Within GFN1-xTB (tight binding), Cu7Ag [P-6m2] is found to have a unit cell volume of 116.8 Å³, a number of formula units Z of 1 and a volume per atom of 14.60 Å³.
Mo4SiCN2 [Pmm2] was studied in PET-OMat-S (machine-learned potential), where its unit cell volume (8 atoms) equals 91.84 Å³.
Within MACE-MPA-0+D3(BJ) (machine-learned potential), Ac2O2Se [P-3m1] is found to have a unit cell volume (5 atoms) of 110.2 Å³.
NiGeSe [Pca2_1] was studied in DFT (r2SCAN), where its unit cell volume equals 195.0 Å³ and its number of formula units Z equals 4.
CdZnS2 [Cm] was studied in DFT-LDA, where its unit cell volume equals 341.8 Å³ and its number of atoms in the cell equals 16.
Within MACE-MPA-0 (machine-learned potential), W2Nb3C5 [P-6m2] is found to have a unit cell volume of 110.8 Å³ and a number of atoms in the cell of 10.
Within DFT (r2SCAN), Sr8CaMg2 [C2/m] is found to have a unit cell volume (Z = 2) of 1058 Å³.
Within DFT (PBEsol), wolframite-type GaTaO4 is found to have a unit cell volume of 127.3 Å³ and a number of formula units Z of 2.
La4Y2O9 [C2/m] was studied in DFT (PBEsol), where its unit cell volume equals 450.0 Å³ and its number of atoms in the cell equals 30.
Within hybrid DFT (HSE06), Mg4PdSn [I422] is found to have a unit cell volume (Z = 2) of 255.1 Å³.
NbVC2 [R3m] was studied in PET-OMAD-S (machine-learned potential), where its unit cell volume (hexagonal axes) equals 149.9 Å³ and its number of atoms in the cell equals 12.
NiAg2Al5 [Pmm2] was studied in DFT (PBE), where its unit cell volume (8 atoms) equals 126.2 Å³.
Rb2CuCl4 [Cmce] was studied in r2SCANh, where its unit cell volume (Z = 4) equals 801.9 Å³ and its volume per atom equals 28.64 Å³.
rhombohedral Sb2Te3 [R-3m] was studied in DFT (r2SCAN), where its unit cell volume (hexagonal axes, Z = 3) equals 513.0 Å³.
rutile TiO2 was studied in AM05, where its unit cell volume (Z = 2) equals 62.47 Å³.
Cu2SiTe2Se [Cc] was studied in r2SCAN+rVV10, where its unit cell volume (24 atoms) equals 570.5 Å³.
Within DFT (r2SCAN), clinopyroxene NaScGe2O6 is found to have a unit cell volume (40 atoms) of 496.8 Å³.
CaRuGa5 [P4/mmm] was studied in DFT (r2SCAN), where its unit cell volume equals 127.4 Å³ and its number of formula units Z equals 1.
Within r2SCAN+rVV10, β-RuP4 [P-1] is found to have a unit cell volume of 232.7 Å³, a number of atoms in the cell of 15 and a volume per atom of 15.51 Å³.
Within r2SCAN+rVV10, BaCaCdSb2 [Cmc2_1] is found to have a unit cell volume (20 atoms) of 656.4 Å³.
Within LC-ωPBE, Mg5SSe4 [I4/mmm] is found to have a unit cell volume of 388.3 Å³ and a number of formula units Z of 2.
Within DFT (r2SCAN), V2Al [Fmmm] is found to have a unit cell volume of 166.6 Å³ and a number of formula units Z of 4.
Na2ThBrCl5 [Cm] was studied in PET-OMat-S+D3(BJ) (machine-learned potential), where its unit cell volume (Z = 2) equals 524.0 Å³.
Zr3TiO8 [I-42m] was studied in DFT (PBE), where its unit cell volume equals 271.5 Å³ and its number of formula units Z equals 2.